Computed values

r²SCAN predicts that HfTi3Al2 (space group P-3m1) has a Drude plasma energy ħΩ_p of 3.37 eV, a root-mean-square Fermi velocity of 2.84 ×10⁵ m/s, a product of resistivity and mean free path of 12.8 ×10⁻¹⁶ Ω m², an ωp,min of 3.05 eV, a maximum Drude plasma frequency of 3.93 eV and a product of bulk resistivity and mean free path (ρ0λ) along the optimal axis of 10.0 ×10⁻¹⁶ Ω m².

r2SCAN+rVV10 predicts that cubic Ag1 Hf2 Se4 (space group Fd-3m) has a formation enthalpy of -1.18 eV per atom.

Stillinger-Weber (force field) gives tetragonal Hg5 Se1 Te4 (space group I-4) (remark: without LO-TO splitting) a highest Γ-point phonon frequency of 200 cm^-1.

r2SCAN shifted to the HSE06 gap gives orthorhombic Ca1 Fe1 O1 Se1 (space group Cmc2_1) a threshold energy for direct absorption of 1 per micrometer of 3.11 eV, a theoretical E_onset − Eg of 0.08 eV, a threshold energy for direct absorption of 10 per micrometer of 3.34 eV, an α_dir(589 nm) of 0.00 per μm and a η_max of an ideal 0.5 μm thick solar cell (direct transitions only) of 3.2 %.